[MACE-MPA-0 (machine-learned potential)] tetragonal LaAs2O4Br (space group P4/mmm): unit cell volume = 126.6 Å³, number of formula units Z = 1
[DFT (r2SCAN)] antiperovskite La3AlC: unit cell volume = 142.2 Å³, number of atoms in the cell = 5
[PET-OMat-S (machine-learned potential)] Ti2Cu3 (space group P4/nmm): unit cell volume = 138.2 Å³, number of atoms in the cell = 10
[r2SCAN+D3(BJ)] InAl3Sb2As2 (space group Amm2): unit cell volume = 432.0 Å³, number of formula units Z = 2, volume per atom = 27.00 Å³
[SevenNet-l3i5 (machine-learned potential)] CsCl-type CoSi (space group Pm-3m): unit cell volume = 21.56 Å³, number of formula units Z = 1, volume per atom = 10.78 Å³
[optB86b-vdW] tetragonal LaTh4N5 (space group I4/m): unit cell volume = 346.4 Å³, number of formula units Z = 2, volume per atom = 17.32 Å³
[DFT-PBEsol] monoclinic Cd2Al3GaTe8 (space group C2): unit cell volume = 887.7 Å³, number of formula units Z = 2
[MACE-MPA-0 (machine-learned potential)] trigonal SnSi3 (space group P3m1): unit cell volume = 95.82 Å³, number of formula units Z = 1
[DFT (r2SCAN)] orthorhombic LaNi2GeH (space group Cmcm): unit cell volume = 285.2 Å³, number of formula units Z = 4
[DFT-PBE] zinc-blende AlAs (space group F-43m): unit cell volume = 188.7 Å³, number of atoms in the cell = 8, volume per atom = 23.59 Å³
[PET-OMat-S (machine-learned potential)] tetragonal YCd4PO4 (space group P4/mmm): unit cell volume (10 atoms) = 170.0 Å³
[hybrid DFT (HSE06)] rhombohedral CaMnF6 (space group R-3) (remark: doubtful: it relaxed to a cell whose proportions differ from the given one's by over 8%): unit cell volume (hexagonal axes) = 369.6 Å³, number of formula units Z = 3